Simulation summary

- RbFeF6 (R-3), wavelength: 193: HSE06 with independent particles HSE06 absorption coefficient at 193 nm 58.32 per μm, electronic dielectric constant ε_∞ (HSE06, IPA) 2.94, Abbe number from the HSE06 band structure 15.4